Q: What does DFT-PBEsol give for TlAsSe₂ (P2₁/c)?
A: The unit-cell volume is 1686 Å³ and the number of formula units Z is 16.

Q: What does DFT-PBEsol give for ordered Mg₀.₄Zn₀.₂Cd₀.₄O (Imm2)?
A: The cell volume (20 atoms) is 267.7 Å³ and the volume per atom is 13.38 Å³.

Task: estimate the hybrid DFT (HSE06) result for Ca2Zn2SiGe (C2/m).
Answer: conventional cell volume 520.7 Å³, number of formula units Z 4 and volume per atom 21.69 Å³

Task: estimate the DFT-PBE result for rock-salt KCl (Fm-3m).
Answer: conventional cell volume 258.6 Å³, number of atoms in the cell 8 and volume per atom 32.33 Å³

Task: estimate the DFT (r2SCAN) result for TiSnS4 (P-4m2).
Answer: unit cell volume (24 atoms) 523.7 Å³

Task: estimate the r2SCAN+rVV10 result for palladium dioxide (Cmce).
Answer: unit-cell volume (Z = 4) 138.2 Å³

Q: What does PBE0 give for Pb₇Bi₄Se₁₃ (C2/m)?
A: The unit-cell volume is 1430 Å³, the number of atoms in the cell is 48 and the volume per atom is 29.80 Å³.

Q: What does MACE-MPA-0 (machine-learned potential) give for W2Nb2CN (P3m1)?
A: The unit cell volume is 78.93 Å³ and the number of formula units Z is 1.

Q: What does DFT-PBE give for Nb₂Zr₂N₃ (I4/mmm)?
A: The cell volume is 180.4 Å³ and the number of atoms in the cell is 14.

Task: estimate the DFT-PBEsol result for Cs₂LiInI₆ (P4/mmm).
Answer: unit cell volume 409.9 Å³ and number of formula units Z 1

Q: What does DFT-PBE give for BaNi2Ru2B4 (P-4)?
A: The unit cell volume (18 atoms) is 223.7 Å³.

Q: What does r2SCANh give for KNaLiVTe₄ (I4̄)?
A: The unit cell volume (Z = 2) is 550.6 Å³.

Task: estimate the DFT-PBEsol result for Li5NbO5 (C2/m).
Answer: unit cell volume 211.4 Å³ and number of formula units Z 2

Task: estimate the vdW-DF-cx result for TaTi₃Au₂ (Amm2).
Answer: volume of the conventional unit cell (12 atoms) 201.2 Å³

Q: What does r2SCAN+rVV10 give for α-Al2O3 (R-3c)?
A: The unit cell volume (hexagonal axes) is 253.8 Å³ and the number of formula units Z is 6.

Q: What does DFT-PBE give for Rb2Ti2O5 (C2/m)?
A: The unit cell volume (18 atoms) is 308.3 Å³.

Q: What does MACE-MPA-0 (machine-learned potential) give for YBaCuMnO₅ (P4mm)?
A: The unit cell volume is 118.9 Å³ and the number of formula units Z is 1.

Task: estimate the DFT (r2SCAN) result for Pb₄(BO₃)₂(SO₄) (P2₁/c).
Answer: unit-cell volume (68 atoms) 1002 Å³

Task: estimate the hybrid DFT (HSE06) result for CuCd₂GaTe₄ (I4̄2m).
Answer: cell volume 502.0 Å³, number of atoms in the cell 16 and volume per atom 31.37 Å³

Task: estimate the hybrid DFT (HSE06) result for CeReCl7 (P42/mmc).
Answer: volume of the unit cell (18 atoms) 637.7 Å³

Q: What does DFT (r2SCAN) give for Ti₄GaC₂O (P6̄m2)?
A: The unit cell volume (Z = 1) is 94.00 Å³.

Task: estimate the DFT (r2SCAN) result for half-Heusler yttrium platinum bismuthide.
Answer: volume of the unit cell (Z = 4) 301.3 Å³

Task: estimate the revTPSS result for FeNi (R-3m).
Answer: unit-cell volume (hexagonal axes, Z = 3) 65.11 Å³

Task: estimate the DFT-PBEsol result for In₃P₂As (I4̄m2).
Answer: volume of the unit cell (12 atoms) 315.3 Å³

Task: estimate the DFT (r2SCAN) result for ordered Ba₀.₅Sr₀.₅Te (P4/mmm).
Answer: unit cell volume (4 atoms) 164.4 Å³

Q: What does DFT (LDA) give for Ir₂Ni (Immm)?
A: The conventional cell volume (Z = 2) is 75.58 Å³.

Q: What does PBE+D3(BJ) give for LiNbO3-type magnesium metasilicate?
A: The cell volume (hexagonal axes) is 255.8 Å³ and the number of formula units Z is 6.

Task: estimate the DFT (r2SCAN) result for LaPt₂Al (Pnma).
Answer: unit cell volume (16 atoms) 318.9 Å³

Task: estimate the SevenNet-l3i5 (machine-learned potential) result for ordered CuIn₀.₅Al₀.₅O₂ (P3̄m1).
Answer: unit cell volume (8 atoms) 97.20 Å³

Q: What does DFT (r2SCAN) give for Ca₆HgO₈ (Fm3̄m)?
A: The volume of the unit cell (Z = 4) is 871.2 Å³.

Task: estimate the DFT (r2SCAN) result for CaPt₄O₈ (R3̄m).
Answer: unit-cell volume (hexagonal axes, 39 atoms) 569.8 Å³ and volume per atom 14.61 Å³

Task: estimate the DFT-PBEsol result for CdNbAu₂ (P4/mmm).
Answer: volume of the unit cell 70.31 Å³ and number of formula units Z 1